Li7TaO6 in R3, no. 146; hybrid DFT (HSE06); theoretical bandgap 6.1 eV
LiBeAl2Sb3 in P6_3, no. 173; hybrid DFT (HSE06); theoretical bandgap 1.3 eV
InAl2NP2 in Imm2, no. 44, -1.5% isotropic strain within the (001) plane; PBE0-1/3; theoretical bandgap 2.9 eV
KSi in I4_1/acd, no. 142; hybrid DFT (HSE06); theoretical bandgap 1.8 eV
Ca6Ni2Ag in Immm, no. 71; DFT (r2SCAN); theoretical bandgap 0.0 eV
B-type Y2O3, +4.5% isotropic strain within the (010) plane; evGW0@PBEsol; theoretical bandgap 5.6 eV; vs expt.: unstrained Y2O3 (Ia-3): band gap = 5.6 eV (approximate value)
Li2EuGeS4(100) in I-42m, no. 121, film thickness 16.2 Å; hybrid DFT (HSE06); theoretical bandgap 1.8 eV; vs expt.: bulk Li2EuGeS4 (tetragonal, I-42m): band gap = 2.54 eV
Cs3Rb3ZnF8 in R-3m, no. 166; hybrid DFT (HSE06); theoretical bandgap 5.9 eV
NaBiHf2O6 in C2/m; ωB97X; theoretical bandgap 8.8 eV
Cu2ZnGeTe3Se in P1, no. 1, ordered, space group P1, 42% unlike pairs; HSE12s; theoretical bandgap 0.4 eV
Cs2RbUCl6 in Pmmn; hybrid DFT (HSE06); theoretical bandgap 2.6 eV
Ca2Zn(PO4)2 in C2/m; an optimally tuned hybrid with spin-orbit coupling; theoretical bandgap 7.6 eV
Fe2CrCSn in P4/mmm, no. 123, -3% [001] uniaxial strain; DFT (r2SCAN); theoretical bandgap 0.0 eV
Pb2InNpBr8 in P2/m, no. 10; hybrid DFT (HSE06); theoretical bandgap 2.7 eV
Rb2CoO3 in Cmce, no. 64; hybrid DFT (HSE06); theoretical bandgap 3.1 eV
Cs2LiHSe in Amm2, no. 38; hybrid DFT (HSE06); theoretical bandgap 3.2 eV
Si3GeSn2 in P3m1, no. 156; GAM (remark: doubtful: the gap is so narrow that the bands may be crossed or inverted); theoretical bandgap 0.0 eV
KNbO3 in P4mm, +1.8% shear strain between [110] and [001]; evGW@r²SCAN; theoretical bandgap 4.0 eV
WIr5 in Cmmm, no. 65; DFT-LDA; theoretical bandgap 0.0 eV
Rb3VO2S2 in Fmm2, no. 42; hybrid DFT (HSE06); theoretical bandgap 3.3 eV
RaTc2O8 in C2/m; hybrid DFT (HSE06); theoretical bandgap 4.7 eV
HfNbC in Pmn2_1, no. 31; PBEsol+DMFT; theoretical bandgap 0.0 eV
VIr3In2 in P4/mmm, no. 123; DFT (r2SCAN); theoretical bandgap 0.0 eV
K4TcO5 in I4, no. 79; hybrid DFT (HSE06); theoretical bandgap 2.3 eV